Computed values

When monoclinic Dy<sub>2</sub>CO [C2/c] is calculated with r2SCAN (remark: 4f moments left out), the net magnetisation per formula unit is 0.00 Bohr magnetons.
We ran r2SCAN on monoclinic BaBr<sub>2</sub>·2H<sub>2</sub>O [C2/c] and found that its net moment per formula unit is 0.00 μB.
We ran r2SCAN on cubic Ca<sub>3</sub>MgIr<sub>4</sub>Ge<sub>12</sub> [Pm-3n] and found that its magnetic moment per formula unit is 0.00 μB.
We ran r2SCAN+rVV10 on rhombohedral MoAs<sub>2</sub>Te<sub>2</sub> [R3m] and found that its magnetic moment is 0.00 μB per formula unit.
When tetragonal MnGa<sub>2</sub>S<sub>4</sub> [I-4] is calculated with PBE (remark: other calculations of this phase find no net moment), the total magnetic moment is 5.00 μB/formula unit.
We ran r2SCAN on tetragonal SrCo<sub>2</sub>As<sub>2</sub> [I4/mmm] (remark: other calculations of this phase find no net moment) and found that its total magnetic moment is 1.44 μB per formula unit.
We ran r2SCAN on tetragonal FeReO<sub>5</sub> [P4/n] and found that its magnetic moment is 0.00 μB per formula unit.
We ran r2SCAN on half-Heusler TiIrSn and found that its total spin moment is 1.0 μB/formula unit.
We ran r2SCAN+rVV10 on orthorhombic HfNF [Pmmn] and found that its net magnetic moment is 0.00 μB/formula unit.
We ran optB88-vdW on tetragonal MoMn<sub>2</sub>Pt [P4/mmm] (remark: doubtful; another spin order may be lower) and found that its magnetic moment is 1.93 μB/formula unit.
When hexagonal Fe<sub>3</sub>Sn [P6<sub>3</sub>/mmc] is calculated with WC, the magnetic moment per formula unit is 6.54 μB.
When trigonal Ba<sub>3</sub>FeTaNbO<sub>9</sub> [P3m1] is calculated with PBEsol+SOC (remark: another spin order may be lower), the magnetic moment is 4.00 μB/formula unit.
We ran r2SCAN+rVV10 on TaPb4Se2 [P-3m1] and found that its total magnetic moment per formula unit is 0.00 μB.
We ran r2SCAN+rVV10 on orthorhombic RhVS<sub>4</sub> [Pnma] (remark: the magnetic order is undecided) and found that its magnetic moment per formula unit is 1.97 μB.
When monoclinic Sr<sub>5</sub>Fe<sub>3</sub>F<sub>19</sub> [Cc] is calculated with r2SCAN+U, the total magnetic moment is 0.00 μB/formula unit.
We ran LDA+U on trigonal SrMnTeO<sub>6</sub> [P312] (remark: other calculations of this phase find no net moment) and found that its net magnetisation per formula unit is 3.00 Bohr magnetons.
We ran PBEsol on tetragonal MoMnAs [P4/nmm] (remark: not the ground state) and found that its magnetic moment per formula unit is 2.64 μB.
We ran r2SCAN on rhombohedral TlRhGeS<sub>4</sub> [R-3] and found that its total spin moment is 0.00 μB/formula unit.
We ran r2SCAN on hexagonal AgCrGeO<sub>4</sub> [P6<sub>2</sub>22] (remark: another spin order may be lower) and found that its net moment is 3.00 μB/formula unit.
When Hf5TiC5 [C2/m] is calculated with r2SCAN, the magnetic moment is 0.00 μB/formula unit.
When cubic Na<sub>6</sub>MnCl<sub>8</sub> [Fm-3m] is calculated with PBEsol (remark: other calculations of this phase find no net moment), the total spin moment is 5.00 μB per formula unit.
When trigonal Bi<sub>2</sub>Mg<sub>4</sub>O<sub>9</sub> [P-3c1] is calculated with r2SCAN, the total spin moment per formula unit is 0.00 μB.
When In6SmGe [No. 51] is calculated with r2SCAN (remark: 4f moments left out), the net moment is 0.00 μB/formula unit.
When tetragonal Ce<sub>4</sub>YN<sub>5</sub> [I4/mmm] is calculated with r2SCAN, the net magnetic moment is 0.00 μB per formula unit.
When monoclinic LaYCo<sub>4</sub>Au<sub>4</sub>As<sub>4</sub> [Pm] is calculated with LDA, the total spin moment is 0.00 μB/formula unit.
When CoAl2TeO8 [Cmmm] is calculated with PBEsol (remark: other calculations of this phase find no net moment), the magnetic moment is 1.00 μB per formula unit.
We ran v2-sregTM on cubic Ta<sub>6</sub>CrGa [Pm-3] (remark: another spin order may be lower) and found that its magnetic moment per formula unit is 0.98 μB.
We ran PBEsol on MoMn2Ga [P4/mmm] and found that its total spin moment is 0.63 μB/formula unit.
We ran r2SCAN+U on Sr3MnTc2O8 [Pmc21] and found that its total magnetic moment per formula unit is 0.00 μB.
When orthorhombic LuNiGa<sub>4</sub> [Cmcm] is calculated with r2SCAN, the total spin moment is 0.00 μB per formula unit.
We ran PBE on cubic W<sub>3</sub>Al [Pm-3n] and found that its total spin moment is 0.00 μB per formula unit.
When cubic Cu<sub>2</sub>ZnMn<sub>3</sub>O<sub>8</sub> [P4<sub>3</sub>32] is calculated with HSE06+D3, the net magnetic moment is 9.00 μB/formula unit.